Simulation summary

We ran r2SCAN on AgAs4Cu3Sr2 (P-4m2) and found that its bare plasma frequency ω_pl is 4.25 eV, its rms band velocity at the Fermi level is 5.97 ×10⁵ m/s, its product of electrical resistivity ρ and carrier mean free path λ is 18.1 ×10⁻¹⁶ Ω m², its ħω_p,min is 2.27 eV, its maximum plasma energy ħω_p is 4.95 eV and its ρλ along the most favorable axis is 13.6 ×10⁻¹⁶ Ω m².

We ran r2SCAN on In2Sn4Sr3 (C2/m) and found that its bare plasma frequency ω_pl is 1.58 eV, its rms band velocity at the Fermi level is 4.63 ×10⁵ m/s, its product of electrical resistivity ρ and carrier mean free path λ is 101 ×10⁻¹⁶ Ω m², its ħω_p,min is 0.79 eV, its maximum plasma energy ħω_p is 2.29 eV and its ρλ along the most favorable axis is 56.7 ×10⁻¹⁶ Ω m².

When CuInCrS4 (Imma) is calculated with r2SCAN, the bare plasma frequency ω_pl is 1.79 eV, the rms band velocity at the Fermi level is 2.32 ×10⁵ m/s, the product of electrical resistivity ρ and carrier mean free path λ is 37.6 ×10⁻¹⁶ Ω m², the ħω_p,min is 1.64 eV, the maximum plasma energy ħω_p is 1.91 eV and the ρλ along the most favorable axis is 34.0 ×10⁻¹⁶ Ω m².

When CoMoP (P-62m) is calculated with r2SCAN, the bare plasma frequency ω_pl is 2.09 eV, the rms band velocity at the Fermi level is 2.00 ×10⁵ m/s, the product of electrical resistivity ρ and carrier mean free path λ is 24.7 ×10⁻¹⁶ Ω m², the ħω_p,min is 2.02 eV, the maximum plasma energy ħω_p is 2.12 eV and the ρλ along the most favorable axis is 23.9 ×10⁻¹⁶ Ω m².

We ran r2SCAN+rVV10 on Th2PuSe3 (P-3m1) and found that its bare plasma frequency ω_pl is 2.70 eV, its rms band velocity at the Fermi level is 3.25 ×10⁵ m/s, its product of electrical resistivity ρ and carrier mean free path λ is 24.1 ×10⁻¹⁶ Ω m², its ħω_p,min is 2.35 eV, its maximum plasma energy ħω_p is 2.86 eV and its ρλ along the most favorable axis is 23.4 ×10⁻¹⁶ Ω m².

When YMg2Pt9 (P4/mmm) is calculated with r2SCAN, the bare plasma frequency ω_pl is 4.73 eV, the rms band velocity at the Fermi level is 4.13 ×10⁵ m/s, the product of electrical resistivity ρ and carrier mean free path λ is 10.1 ×10⁻¹⁶ Ω m², the ħω_p,min is 3.48 eV, the maximum plasma energy ħω_p is 5.24 eV and the ρλ along the most favorable axis is 8.30 ×10⁻¹⁶ Ω m².

We ran r2SCAN on FeGeMg (P4/nmm) and found that its bare plasma frequency ω_pl is 4.67 eV, its rms band velocity at the Fermi level is 5.75 ×10⁵ m/s, its product of electrical resistivity ρ and carrier mean free path λ is 14.7 ×10⁻¹⁶ Ω m², its ħω_p,min is 3.83 eV, its maximum plasma energy ħω_p is 5.04 eV and its ρλ along the most favorable axis is 11.9 ×10⁻¹⁶ Ω m².

We ran r2SCAN on Sc4Pd2Ga5 (P2/m) and found that its bare plasma frequency ω_pl is 3.86 eV, its rms band velocity at the Fermi level is 4.53 ×10⁵ m/s, its product of electrical resistivity ρ and carrier mean free path λ is 16.0 ×10⁻¹⁶ Ω m², its ħω_p,min is 2.77 eV, its maximum plasma energy ħω_p is 4.92 eV and its ρλ along the most favorable axis is 10.5 ×10⁻¹⁶ Ω m².

When ordered PdIn0.75Ga0.25 (P4/mmm) is calculated with r2SCAN, the bare plasma frequency ω_pl is 7.13 eV, the rms band velocity at the Fermi level is 9.89 ×10⁵ m/s, the product of electrical resistivity ρ and carrier mean free path λ is 9.89 ×10⁻¹⁶ Ω m², the ħω_p,min is 6.48 eV, the maximum plasma energy ħω_p is 7.43 eV and the ρλ along the most favorable axis is 9.09 ×10⁻¹⁶ Ω m².

We ran r2SCAN on CuGaMnZn (Pmmm) and found that its bare plasma frequency ω_pl is 4.73 eV, its rms band velocity at the Fermi level is 6.67 ×10⁵ m/s, its product of electrical resistivity ρ and carrier mean free path λ is 15.5 ×10⁻¹⁶ Ω m², its ħω_p,min is 4.20 eV, its maximum plasma energy ħω_p is 5.32 eV and its ρλ along the most favorable axis is 12.7 ×10⁻¹⁶ Ω m².

We ran r2SCAN on In3MgSn2 (Cmmm) and found that its bare plasma frequency ω_pl is 8.20 eV, its rms band velocity at the Fermi level is 12.5 ×10⁵ m/s, its product of electrical resistivity ρ and carrier mean free path λ is 9.57 ×10⁻¹⁶ Ω m², its ħω_p,min is 7.87 eV, its maximum plasma energy ħω_p is 8.66 eV and its ρλ along the most favorable axis is 8.80 ×10⁻¹⁶ Ω m².

We ran r2SCAN on Fe2HfSn (Fm-3m) and found that its bare plasma frequency ω_pl is 2.57 eV, its rms band velocity at the Fermi level is 2.68 ×10⁵ m/s and its product of electrical resistivity ρ and carrier mean free path λ is 22.0 ×10⁻¹⁶ Ω m².

When AlCuHfPd (P-6m2) is calculated with r2SCAN, the bare plasma frequency ω_pl is 3.84 eV, the rms band velocity at the Fermi level is 4.07 ×10⁵ m/s, the product of electrical resistivity ρ and carrier mean free path λ is 15.2 ×10⁻¹⁶ Ω m², the ħω_p,min is 2.43 eV, the maximum plasma energy ħω_p is 4.38 eV and the ρλ along the most favorable axis is 12.4 ×10⁻¹⁶ Ω m².

We ran r2SCAN on Al6Ba2CuPd (R-3m) and found that its bare plasma frequency ω_pl is 3.17 eV, its rms band velocity at the Fermi level is 5.89 ×10⁵ m/s, its product of electrical resistivity ρ and carrier mean free path λ is 30.7 ×10⁻¹⁶ Ω m², its ħω_p,min is 3.07 eV, its maximum plasma energy ħω_p is 3.35 eV and its ρλ along the most favorable axis is 29.7 ×10⁻¹⁶ Ω m².

We ran r2SCAN on Hf5In6Zr (Immm) and found that its bare plasma frequency ω_pl is 4.90 eV, its rms band velocity at the Fermi level is 6.10 ×10⁵ m/s, its product of electrical resistivity ρ and carrier mean free path λ is 13.0 ×10⁻¹⁶ Ω m², its ħω_p,min is 4.16 eV, its maximum plasma energy ħω_p is 5.34 eV and its ρλ along the most favorable axis is 11.2 ×10⁻¹⁶ Ω m².

When Au5Mg6Pd (Immm) is calculated with r2SCAN, the bare plasma frequency ω_pl is 7.80 eV, the rms band velocity at the Fermi level is 12.2 ×10⁵ m/s, the product of electrical resistivity ρ and carrier mean free path λ is 10.2 ×10⁻¹⁶ Ω m², the ħω_p,min is 7.55 eV, the maximum plasma energy ħω_p is 7.93 eV and the ρλ along the most favorable axis is 9.87 ×10⁻¹⁶ Ω m².

When B6CuSc2 (Pbam) is calculated with r2SCAN, the bare plasma frequency ω_pl is 3.08 eV, the rms band velocity at the Fermi level is 3.36 ×10⁵ m/s, the product of electrical resistivity ρ and carrier mean free path λ is 19.6 ×10⁻¹⁶ Ω m², the ħω_p,min is 2.00 eV, the maximum plasma energy ħω_p is 4.48 eV and the ρλ along the most favorable axis is 10.0 ×10⁻¹⁶ Ω m².

We ran r2SCAN on Bi2Ti3Zr2 (C2/m) and found that its bare plasma frequency ω_pl is 1.37 eV, its rms band velocity at the Fermi level is 1.99 ×10⁵ m/s, its product of electrical resistivity ρ and carrier mean free path λ is 55.9 ×10⁻¹⁶ Ω m², its ħω_p,min is 1.28 eV, its maximum plasma energy ħω_p is 1.52 eV and its ρλ along the most favorable axis is 45.6 ×10⁻¹⁶ Ω m².

When BaEuMgSb2 (Cmc21) is calculated with r2SCAN+rVV10, the bare plasma frequency ω_pl is 0.40 eV, the rms band velocity at the Fermi level is 1.59 ×10⁵ m/s, the product of electrical resistivity ρ and carrier mean free path λ is 589 ×10⁻¹⁶ Ω m², the ħω_p,min is 0.25 eV, the maximum plasma energy ħω_p is 0.53 eV and the ρλ along the most favorable axis is 404 ×10⁻¹⁶ Ω m².

We ran r2SCAN+rVV10 on CuNiS4 (C2/c) and found that its bare plasma frequency ω_pl is 1.41 eV, its rms band velocity at the Fermi level is 1.91 ×10⁵ m/s, its product of electrical resistivity ρ and carrier mean free path λ is 52.2 ×10⁻¹⁶ Ω m², its ħω_p,min is 0.85 eV, its maximum plasma energy ħω_p is 1.77 eV and its ρλ along the most favorable axis is 35.0 ×10⁻¹⁶ Ω m².

When nickeline (AsNi) (P63/mmc) is calculated with r2SCAN, the bare plasma frequency ω_pl is 6.69 eV, the rms band velocity at the Fermi level is 7.31 ×10⁵ m/s, the product of electrical resistivity ρ and carrier mean free path λ is 8.47 ×10⁻¹⁶ Ω m², the ħω_p,min is 6.54 eV, the maximum plasma energy ħω_p is 6.99 eV and the ρλ along the most favorable axis is 7.77 ×10⁻¹⁶ Ω m².

When La3MgNi3 (Cmcm) is calculated with r2SCAN, the bare plasma frequency ω_pl is 2.76 eV, the rms band velocity at the Fermi level is 2.83 ×10⁵ m/s, the product of electrical resistivity ρ and carrier mean free path λ is 19.6 ×10⁻¹⁶ Ω m², the ħω_p,min is 2.45 eV, the maximum plasma energy ħω_p is 3.18 eV and the ρλ along the most favorable axis is 16.2 ×10⁻¹⁶ Ω m².

When Fe3RuSc2 (P63/mmc) is calculated with r2SCAN, the bare plasma frequency ω_pl is 2.47 eV, the rms band velocity at the Fermi level is 2.92 ×10⁵ m/s, the product of electrical resistivity ρ and carrier mean free path λ is 27.7 ×10⁻¹⁶ Ω m², the ħω_p,min is 2.45 eV, the maximum plasma energy ħω_p is 2.51 eV and the ρλ along the most favorable axis is 26.0 ×10⁻¹⁶ Ω m².

When Ba3Bi4O12 (Im-3m) is calculated with r2SCAN, the bare plasma frequency ω_pl is 3.16 eV, the rms band velocity at the Fermi level is 8.93 ×10⁵ m/s and the product of electrical resistivity ρ and carrier mean free path λ is 44.9 ×10⁻¹⁶ Ω m².